r²SCAN gives MgPbZn2Se4 [I-42m] a volume of the unit cell (Z = 2) of 435.4 Å³ and a volume per atom of 27.22 Å³.
HSE gives chalcopyrite-ordered InGaAs2 a volume of the conventional unit cell of 408.9 Å³ and a number of atoms in the cell of 16.
PBE+D3(BJ) gives monoclinic In3GaSe4 (indium gallium selenide) [Cm] a volume of the unit cell of 449.5 Å³ and a number of atoms in the cell of 16.
r²SCAN predicts that CsLi2BS3 [Pnma] has a unit cell volume (28 atoms) of 647.9 Å³.
HSE gives In [Pm-3n] a unit-cell volume (8 atoms) of 219.4 Å³ and a volume per atom of 27.43 Å³.
r²SCAN predicts that trigonal Y4Cu2Te3 (yttrium copper telluride) [P-3m1] has a cell volume (9 atoms) of 233.3 Å³.
r2SCAN+D4 gives hexagonal Li2Te (lithium telluride) [P6_3/mmc] a unit cell volume of 137.3 Å³, a number of formula units Z of 2 and a volume per atom of 22.88 Å³.
GGA-PBEsol gives hexagonal TiAs (titanium arsenide) [P6_3/mmc] a unit cell volume (8 atoms) of 134.2 Å³.